Computed values

## monoclinic Hf$_3$TaC$_4$ (hafnium tantalum carbide) (C2/m)
DFT-r2SCAN results
net magnetic moment per formula unit: 0.00 μB

## rhombohedral Li-Nb-Al compound Li$_5$NbAl$_2$ (R$\bar{3}$m)
DFT-r2SCAN results
net magnetic moment per formula unit: 0.00 μB

## KAgRhF6 (P312)
DFT-r2SCAN results
net magnetic moment per formula unit: 1.00 μB

## CeIrSi2 (Cmcm)
DFT-r2SCAN results
net magnetic moment per formula unit: 0.00 μB

## monoclinic Ti$_3$VO$_8$ (titanium vanadium oxide) (Pm)
MS1 results
remark: another spin order may be lower
net magnetic moment per formula unit: 1.00 μB

## hexagonal RbCdCO$_3$F (P$\bar{6}$c2)
DFT-r2SCAN results
net magnetic moment per formula unit: 0.00 μB

## hexagonal Mg$_4$ScCrO$_7$ (magnesium scandium chromium oxide) (P6$_3$/mmc)
DFT-r2SCAN results
remark: another spin order may be lower
net magnetic moment per formula unit: 3.00 μB

## tetragonal Th$_2$N$_2$Te (I4/mmm)
DFT-r2SCAN results
net magnetic moment per formula unit: 0.00 μB

## trigonal BiIO$_6$ (P312)
r2SCAN+rVV10 results
net magnetic moment per formula unit: 0.00 μB

## rhombohedral RhN$_3$O$_6$ (R$\bar{3}$)
r2SCANh results
net magnetic moment per formula unit: 0.00 μB

## triclinic Lu$_2$B$_4$O$_9$ (P$\bar{1}$)
DFT-HSE06 results
net magnetic moment per formula unit: 0.00 μB

## NaSrCaF5 (P212121)
DFT-r2SCAN results
net magnetic moment per formula unit: 0.00 μB

## hexagonal Laves phase Fe$_2$Sc (P6$_3$/mmc)
LAK results
net magnetic moment per formula unit: 3.68 μB

## VSnS4 (Imma)
DFT-HSE06 results
remark: another spin order may be lower
net magnetic moment per formula unit: 1.02 μB

## cubic FePb$_2$SbO$_6$ (Fm$\bar{3}$m)
DFT (LDA) results
remark: not the ground state
net magnetic moment per formula unit: 4.93 μB

## tetragonal WMnB$_2$ (tungsten manganese boride) (I4$_1$md)
DFT-r2SCAN results
net magnetic moment per formula unit: 0.00 μB

## rhombohedral K$_3$NaCuCl$_6$ (potassium sodium copper chloride) (R$\bar{3}$m)
DFT (LDA) results
remark: another spin order may be lower
net magnetic moment per formula unit: 0.78 μB

## monoclinic Cs$_4$Br$_9$Cl$_3$ (Pm)
r2SCAN+rVV10 results
net magnetic moment per formula unit: 0.00 μB

## Sm2Os3Zn (P63/mmc)
DFT-r2SCAN results
remark: 4f moments left out
net magnetic moment per formula unit: 0.00 μB

## orthorhombic Sr$_2$Pb$_2$Ti$_3$O$_{10}$ (strontium lead titanium oxide) (Fmm2)
r2SCAN+rVV10 results
net magnetic moment per formula unit: 0.00 μB

## orthorhombic YScSe$_3$ (yttrium scandium selenide) (Cmcm)
r2SCAN+rVV10 results
net magnetic moment per formula unit: 0.00 μB

## HfIr6InB (P4/nmm)
DFT-r2SCAN results
net magnetic moment per formula unit: 0.00 μB

## triclinic CuVF$_6$ (copper vanadium fluoride) (P$\bar{1}$)
DFT-r2SCAN results
net magnetic moment per formula unit: 0.00 μB

## rhombohedral Ba$_7$Hf$_6$Nb$_2$O$_{24}$ (barium hafnium niobium oxide) (R$\bar{3}$m)
DFT-HSE06 results
net magnetic moment per formula unit: 0.00 μB

## monoclinic Mg$_2$Ti$_2$Se$_5$ (magnesium titanium selenide) (P2$_1$/m)
r2SCAN+rVV10 results
net magnetic moment per formula unit: 0.00 μB

## cubic TiPbO$_3$ (Pm$\bar{3}$m)
DFT-r2SCAN results
net magnetic moment per formula unit: 0.00 μB

## tetragonal rutile VO$_2$
DFT-PBE results
net magnetic moment per formula unit: 1.00 μB

## triclinic Nb$_3$AlCu$_{11}$GdO$_{16}$ (P1)
DFT-r2SCAN results
remark: the magnetic order is undecided
net magnetic moment per formula unit: 7.00 μB

## Ta3Cr8Ga (P3m1)
DFT-r2SCAN results
net magnetic moment per formula unit: 0.00 μB

## rhombohedral Ir-Au compound Ir$_3$Au$_2$ (R$\bar{3}$m)
DFT-r2SCAN results
remark: the magnetic order is undecided
net magnetic moment per formula unit: 0.42 μB

## NbFe6Ge6 (P6/mmm)
TPSS results
remark: other calculations of this phase find no net moment
net magnetic moment per formula unit: 12.61 μB

## rhombohedral Ag$_4$NiTe$_4$ (silver nickel telluride) (R$\bar{3}$)
r2SCAN+rVV10 results
net magnetic moment per formula unit: 0.00 μB